First-principles data

r2SCAN gives Zr9Pt11 [I4/m] a ρ of 13.29 g/cm³, an energy above the convex hull of competing phases of 98 meV per atom, a crystal binding energy relative to isolated atoms of 6.78 eV/atom and a total DOS at the Fermi energy of 0.57 per eV per atom.
r2SCAN predicts that LuIrGe2 [Immm] has a ρ of 11.55 g/cm³, an energy above the convex hull of competing phases of -9 meV per atom, a crystal binding energy relative to isolated atoms of 5.58 eV/atom and a total DOS at the Fermi energy of 0.31 per eV per atom.
r2SCAN gives strontium magnesium fluoride (SrMgF4) [Cmc2_1] a ρ of 3.94 g/cm³, an energy above the convex hull of competing phases of 18 meV per atom and a crystal binding energy relative to isolated atoms of 5.18 eV/atom. In the lab, SrMgF4 (Cmcm) shows a density of 3.9 g/cm³ (X-ray density, X-ray powder diffraction).
r2SCAN+rVV10 gives SrMo2N3 [R3m] a ρ of 7.75 g/cm³, an energy above the convex hull of competing phases of 180 meV per atom, a crystal binding energy relative to isolated atoms of 5.41 eV/atom and a total DOS at the Fermi energy of 0.20 per eV per atom.